Computed values

Within PET-OMAD-S (machine-learned potential), half-Heusler LiMgBi (F-43m, #216) is found to have a cell volume V of 307.5 Å³, a number of formula units Z of 4 and a volume per atom of 25.63 Å³. Within SevenNet-l3i5 (machine-learned potential), InAlAsSb (R3m, #160) is found to have a cell volume V (hexagonal axes) of 359.4 Å³ and a number of formula units Z of 3. LiAlGe₂N₄ (Pc, #7) was studied in r2SCAN, where its cell volume V equals 172.0 Å³ and its number of atoms in the cell equals 16. Within HSE06, AlAg (Pmmn) is found to have a cell volume V (4 atoms) of 66.66 Å³. SmAg₂In (I4/mmm, #139) was studied in LDA+U, where its cell volume V equals 164.6 Å³ and its number of atoms in the cell equals 8. SrPbCo₄C₄ (I422, #97) was studied in MACE-MPA-0 (machine-learned potential), where its cell volume V equals 315.3 Å³, its number of atoms in the cell equals 20 and its volume per atom equals 15.77 Å³. Within r2SCAN, TiMn₂O₆ (P-31m, #162) (remark: not the ground state) is found to have a cell volume V (9 atoms) of 85.51 Å³. Within r2SCAN, TaNbSiC₃ (P3m1, #156) is found to have a cell volume V (6 atoms) of 77.23 Å³. Within SevenNet-l3i5+D3(BJ) (machine-learned potential), ScInN₂ (Fd-3m, #227) is found to have a cell volume V of 770.2 Å³ and a number of formula units Z of 16. InAl₃PAs₃ (Pmm2, #25) was studied in LDA, where its cell volume V equals 182.9 Å³ and its number of formula units Z equals 1. CoNiSi₄ (R-3m, #166) was studied in PBEsol, where its cell volume V (hexagonal axes, Z = 6) equals 456.0 Å³ and its volume per atom equals 12.67 Å³. KScSe₂ (R-3m, #166) was studied in LAK, where its cell volume V (hexagonal axes) equals 320.5 Å³ and its number of atoms in the cell equals 12.